DFT results

| Crystal | Symmetry | Functional | Remark | Result |
|---|---|---|---|---|
| Y<sub>5</sub>Ru<sub>2</sub>Rh | I4/mcm | r²SCAN | - | maximum ρλ over the transport axes 37.8 ×10⁻¹⁶ Ω m² |
| amorphous Al39Ta36Ti25 oxide | - | r²SCAN+rVV10 | a learned potential made the glass | harmonic heat capacity at 100 K 0.162 kJ/(kg K); harmonic heat capacity at 150 K 0.255 kJ/(kg K); harmonic heat capacity at 200 K 0.331 kJ/(kg K); harmonic heat capacity at 250 K 0.391 kJ/(kg K); harmonic heat capacity at room temperature 0.437 kJ/(kg K); harmonic heat capacity at 400 K 0.499 kJ/(kg K) |